Calculated properties

- Cs3Sr2PaS6 (C2/m), temp. 300 K: r²SCAN+rVV10 cubic anharmonic force as a percentage of the harmonic force at classical thermal displacements 21, four-phonon percentage of the total scattering rate of heat-carrying phonons 12, coherences' conductivity κC as a percentage of total lattice thermal conductivity 5
- SrZnAsO (P-3m1), temp. 600 K: DFT-r2SCAN cubic anharmonic force as a percentage of the harmonic force at classical thermal displacements 27, four-phonon percentage of the total scattering rate of heat-carrying phonons 11, coherences' conductivity κC as a percentage of total lattice thermal conductivity 7
- Bi3ScS6 (P21/m), temp. 300 K: r²SCAN+rVV10 cubic anharmonic force as a percentage of the harmonic force at classical thermal displacements 18, four-phonon percentage of the total scattering rate of heat-carrying phonons 12, coherences' conductivity κC as a percentage of total lattice thermal conductivity 37
- SrCaTe2 (P4/mmm), temp. 300 K: r²SCAN+rVV10 cubic anharmonic force as a percentage of the harmonic force at classical thermal displacements 19, four-phonon percentage of the total scattering rate of heat-carrying phonons 12, coherences' conductivity κC as a percentage of total lattice thermal conductivity 1
- Y6RhO12 (R-3), temp. 600 K: DFT-r2SCAN cubic anharmonic force as a percentage of the harmonic force at classical thermal displacements 21, four-phonon percentage of the total scattering rate of heat-carrying phonons 15, coherences' conductivity κC as a percentage of total lattice thermal conductivity 30
- langasite Ba3Fe3NbSi2O14, temp. 300 K: r²SCAN+U cubic anharmonic force as a percentage of the harmonic force at classical thermal displacements 16, four-phonon percentage of the total scattering rate of heat-carrying phonons 8, coherences' conductivity κC as a percentage of total lattice thermal conductivity 23
- CrZrSbO6 (P42nm), temp. 600 K: r²SCAN+U cubic anharmonic force as a percentage of the harmonic force at classical thermal displacements 18, four-phonon percentage of the total scattering rate of heat-carrying phonons 6, coherences' conductivity κC as a percentage of total lattice thermal conductivity 8
- Zn3WN4 (I-42m), at 300 K: DFT-r2SCAN cubic anharmonic force as a percentage of the harmonic force at classical thermal displacements 16, four-phonon percentage of the total scattering rate of heat-carrying phonons 9, coherences' conductivity κC as a percentage of total lattice thermal conductivity 0.00
- TiSb3S8 (R-3m), temp. 600 K: r²SCAN+rVV10 cubic anharmonic force as a percentage of the harmonic force at classical thermal displacements 24, four-phonon percentage of the total scattering rate of heat-carrying phonons 10, coherences' conductivity κC as a percentage of total lattice thermal conductivity 12
- Nd2Co(SO4)2(TeO3)2 (P-1), temp. 300 K: r²SCAN+U cubic anharmonic force as a percentage of the harmonic force at classical thermal displacements 14
- A15 Nb3Te, temp. 300 K: DFT-r2SCAN cubic anharmonic force as a percentage of the harmonic force at classical thermal displacements 12, four-phonon percentage of the total scattering rate of heat-carrying phonons 12, coherences' conductivity κC as a percentage of total lattice thermal conductivity 2
- olivine Fe2GeS4, temp. 600 K: DFT-r2SCAN cubic anharmonic force as a percentage of the harmonic force at classical thermal displacements 27, four-phonon percentage of the total scattering rate of heat-carrying phonons 14, coherences' conductivity κC as a percentage of total lattice thermal conductivity 27
- CaScS2F (P4/nmm), temp. 600 K: DFT-r2SCAN cubic anharmonic force as a percentage of the harmonic force at classical thermal displacements 27, four-phonon percentage of the total scattering rate of heat-carrying phonons 17, coherences' conductivity κC as a percentage of total lattice thermal conductivity 11
- Ba4In2Te2Se5 (P4/mbm), at 600 K: r²SCAN+rVV10 cubic anharmonic force as a percentage of the harmonic force at classical thermal displacements 29, four-phonon percentage of the total scattering rate of heat-carrying phonons 15, coherences' conductivity κC as a percentage of total lattice thermal conductivity 27
- CuSn2As3 (Cc), at 300 K: r²SCAN+rVV10 cubic anharmonic force as a percentage of the harmonic force at classical thermal displacements 19, four-phonon percentage of the total scattering rate of heat-carrying phonons 12, coherences' conductivity κC as a percentage of total lattice thermal conductivity 1
- Mg2ZnWN4 (I-42m), temp. 300 K: DFT-r2SCAN cubic anharmonic force as a percentage of the harmonic force at classical thermal displacements 15, four-phonon percentage of the total scattering rate of heat-carrying phonons 5, coherences' conductivity κC as a percentage of total lattice thermal conductivity 0.00
- TaRhSn (F-43m), at 300 K: DFT-r2SCAN cubic anharmonic force as a percentage of the harmonic force at classical thermal displacements 12, four-phonon percentage of the total scattering rate of heat-carrying phonons 3, coherences' conductivity κC as a percentage of total lattice thermal conductivity 0.00
- ZrGe2 (Cmcm), temp. 600 K: DFT-r2SCAN cubic anharmonic force as a percentage of the harmonic force at classical thermal displacements 21, four-phonon percentage of the total scattering rate of heat-carrying phonons 17, coherences' conductivity κC as a percentage of total lattice thermal conductivity 4
- Sr2MgSbAs (Cmc21), temp. 300 K: r²SCAN+rVV10 cubic anharmonic force as a percentage of the harmonic force at classical thermal displacements 18, four-phonon percentage of the total scattering rate of heat-carrying phonons 5, coherences' conductivity κC as a percentage of total lattice thermal conductivity 3
- Cd2Ge2AsP3 (C2), temp. 300 K: DFT-r2SCAN cubic anharmonic force as a percentage of the harmonic force at classical thermal displacements 18, four-phonon percentage of the total scattering rate of heat-carrying phonons 11, coherences' conductivity κC as a percentage of total lattice thermal conductivity 1
- RbPd2O3 (R-3m), temp. 300 K: DFT-r2SCAN cubic anharmonic force as a percentage of the harmonic force at classical thermal displacements 16, four-phonon percentage of the total scattering rate of heat-carrying phonons 9, coherences' conductivity κC as a percentage of total lattice thermal conductivity 4
- Ca2TaWN5 (Cmc21), temp. 600 K: DFT-r2SCAN cubic anharmonic force as a percentage of the harmonic force at classical thermal displacements 21, four-phonon percentage of the total scattering rate of heat-carrying phonons 11, coherences' conductivity κC as a percentage of total lattice thermal conductivity 24
- Ba4Mg(CN2)4F2 (P21/c), at 300 K: DFT-r2SCAN cubic anharmonic force as a percentage of the harmonic force at classical thermal displacements 17
- Cu3(PO4)2 (P-1), temp. 600 K: DFT-r2SCAN cubic anharmonic force as a percentage of the harmonic force at classical thermal displacements 21, four-phonon percentage of the total scattering rate of heat-carrying phonons 24, coherences' conductivity κC as a percentage of total lattice thermal conductivity 18